DFT results

HfTi2O6 (space group C2/m)
functional: r²SCAN
density: 5.95 g/cm³
energy above competing phases: 62 meV/atom
cohesive energy: 7.06 eV/atom

Cu4Zn2SiGeSe4Te4 (space group Amm2)
functional: r²SCAN
density: 5.639 g/cm³
mean distance to the nearest neighbour: 2.445 Å
lattice constant a: 8.138 Å
lattice constant b: 8.248 Å
lattice constant c: 11.51 Å
mean distance from the Se site to its 4 nearest neighbours: 2.442 Å

Ti2GaGe3 (space group C2)
functional: r²SCAN
density: 6.67 g/cm³
energy above competing phases: 76 meV/atom
cohesive energy: 4.36 eV/atom
states at Fermi level: 0.50 per eV per atom

TiV4O12 (space group P213)
functional: r²SCAN
density: 2.77 g/cm³
energy above competing phases: 40 meV/atom
cohesive energy: 5.98 eV/atom

CoBO3 (space group P-31c)
functional: r²SCAN
density: 4.98 g/cm³
energy above competing phases: 87 meV/atom
cohesive energy: 5.74 eV/atom

SrAg2F8 (space group I422)
functional: r²SCAN
density: 4.31 g/cm³
energy above competing phases: -46 meV/atom
cohesive energy: 3.37 eV/atom

melt-quenched amorphous 54.8ZnO·19Ga2O3·26.2SnO2
functional: r2SCAN+rVV10
remark: a learned potential made the glass
density: 5.802 g/cm³
Young's modulus: 107.479 GPa
mean coordination of the cations: 4.728
mean bond length: 1.984 Å
formation energy: -1.762 eV/atom

Mn11O12 (space group P4/nmm)
functional: r2SCAN+U
density: 5.17 g/cm³
energy above competing phases: 24 meV/atom
states at Fermi level: 0.11 per eV per atom

Ti4CAs2 (space group Pbam)
functional: r²SCAN
density: 5.48 g/cm³

Ti7Nb2Si2C8 (space group P-3m1)
functional: r²SCAN
density: 5.21 g/cm³
energy above competing phases: 65 meV/atom
cohesive energy: 6.92 eV/atom
states at Fermi level: 0.22 per eV per atom

Zr2AlN MAX phase
functional: GGA-PBEsol
density: 5.77 g/cm³
energy above competing phases: 26 meV/atom
states at Fermi level: 0.39 per eV per atom

melt-quenched amorphous Ge15Si21Te56Se8
functional: r2SCAN+rVV10
remark: a learned potential made the glass
density: 4.67 g/cm³

Mn2NiCu (space group I4/mmm)
functional: r²SCAN
density: 7.86 g/cm³
energy above competing phases: 50 meV/atom
cohesive energy: 3.89 eV/atom
states at Fermi level: 0.38 per eV per atom

FeTe2 (space group Pa-3)
functional: r2SCAN+rVV10
density: 7.28 g/cm³
energy above competing phases: 46 meV/atom
cohesive energy: 3.37 eV/atom
states at Fermi level: 0.56 per eV per atom
measured: FeTe2 (Pnnm): density = 8.094 g/cm³ (300 K), cohesive energy = 3.02 eV per atom (atomization enthalpy at 298 K, from formation enthalpy)

Zr3Ga (space group I-4), ISPIN = 1
functional: r²SCAN
density: 6.67 g/cm³
cohesive energy: 5.33 eV/atom
states at Fermi level: 0.97 per eV per atom

Sr8Ti7O20(O2)2 (space group P-1)
functional: r2SCAN+U
density: 4.95 g/cm³
energy above competing phases: 18 meV/atom

Cu(ClO3)2 (space group P21)
functional: r2SCAN+U
density: 3.05 g/cm³
energy above competing phases: 109 meV/atom

BiAuHfTe4 (space group Cc)
functional: r2SCAN+rVV10
density: 8.11 g/cm³
energy above competing phases: 73 meV/atom
cohesive energy: 3.75 eV/atom

titanium diantimonide (TiSb2) (space group I4/mcm)
functional: r²SCAN
density: 7.44 g/cm³
energy above competing phases: -39 meV/atom
cohesive energy: 3.68 eV/atom
states at Fermi level: 0.18 per eV per atom

Mg4HfRh6As6 (space group Im-3m)
functional: r²SCAN
density: 8.04 g/cm³
cohesive energy: 4.38 eV/atom
states at Fermi level: 0.274 per eV per atom

SrAuScTe3 (space group Cmcm)
functional: r2SCAN+rVV10
density: 6.91 g/cm³

ScGaAl2O6 (space group R3)
functional: r²SCAN
density: 4.61 g/cm³
energy above competing phases: 50 meV/atom
cohesive energy: 6.20 eV/atom

melt-quenched amorphous Al0.7Hf0.13Si0.09La0.08O1.447N0.109
functional: r2SCAN+rVV10
remark: a learned potential made the glass
density: 4.41 g/cm³

Tl2Ni3F8 (space group C2/m)
functional: r2SCAN+U
density: 5.89 g/cm³
energy above competing phases: 33 meV/atom

melt-quenched amorphous (SnO2)0.646(ZnO)0.312(In2O3)0.042
functional: r2SCAN+rVV10
remark: a learned potential made the glass
density: 6.452 g/cm³
Young's modulus: 118.151 GPa
mean coordination of the cations: 5.476
mean bond length: 2.064 Å
formation energy: -1.724 eV/atom

HfZrVTe2 (space group I4mm)
functional: r2SCAN+D4
density: 7.91 g/cm³
states at Fermi level: 0.378 per eV per atom

ZrO(NO2)2 (space group P21/m)
functional: r2SCAN+rVV10
density: 2.93 g/cm³
energy above competing phases: 288 meV/atom
cohesive energy: 5.00 eV/atom

La2Cu(SeO3)4 (space group P21/c)
functional: r2SCAN+U
density: 4.70 g/cm³
energy above competing phases: -20 meV/atom

Zn2Si (space group Fm-3m)
functional: r²SCAN
density: 5.296 g/cm³
mean distance to the nearest neighbour: 2.529 Å
lattice constant a: 5.840 Å
mean distance from the Zn site to its 4 nearest neighbours: 2.529 Å

amorphous Ge33Te67
functional: r2SCAN+rVV10
remark: a learned potential made the glass
density: 5.430 g/cm³
Young's modulus: 22.795 GPa
mean coordination: 2.720
mean bond length: 2.681 Å
formation energy: 0.056 eV/atom

LaYCo2O6 (space group Pmc21)
functional: r2SCAN+U
density: 6.86 g/cm³

melt-quenched amorphous Si28Te72
functional: r2SCAN+rVV10
remark: a learned potential made the glass
density: 4.55 g/cm³